Crystal & Symmetry & System & Theory & T_N (HSE06, fit to magnetic configurations) [K] & experimental value \\
\hline
α-MnTe & - & transition: Néel & HSE06 fit to orders, Monte Carlo & 392 & Néel temperature 307 K (thermopower in magnetic field) \\
La2Tc3O9 & P-3c1 & transition: Néel & HSE06 fit to orders, Monte Carlo & 692 & - \\
strontium copper technetium oxide (Sr$_3$Cu$_2$Tc$_3$O$_{10}$) & P1 & transition: Néel & HSE06 fit to orders, Monte Carlo & 798 & - \\